DFT results

YZrCu2 [P4/mmm]
functional: r²SCAN
width of hyperbolic range: 0.00 eV
mean interband ε2 from 800 to 2500 nm: 34

Co3 Mo1 Si5 [I-4m2], neutral interstitial cobalt, 36-atom supercell, referenced to the pure elements
functional: r²SCAN
defect formation energy: -0.21 eV